Calculated properties

DFT (r2SCAN) predicts that Rb$_2$BrClF$_8$ [Immm] has an energy above hull (E$_{hull}$) of 22 meV atom⁻¹, a cohesive energy of the solid of 2.57 eV per atom and a density ρ of 3.55 g/cm^3.
DFT (r2SCAN) gives RuRh4Ga5 [P4/mmm] a density of electronic states g(E) within roughly 0.2 eV on either side of the Fermi level of 0.263 states/eV per atom.